We ran r2SCAN+rVV10 on Ta4Se9 (space group R3m) and found that its volume of the unit cell (hexagonal axes, Z = 3) is 1017 Å³.

When ZrMoV4 (space group F-43m) is calculated with mBEEF, the volume of the unit cell is 361.9 Å³, the number of formula units Z is 4 and the volume per atom is 15.08 Å³.

When Re4PS8Br2 (space group P-1) is calculated with r2SCAN+rVV10, the volume of the unit cell (Z = 2) is 659.1 Å³ and the volume per atom is 21.97 Å³.

We ran MACE-MPA-0 (machine-learned potential) on Sr2AgCuO4 (space group C2/m) and found that its volume of the unit cell (Z = 2) is 245.3 Å³.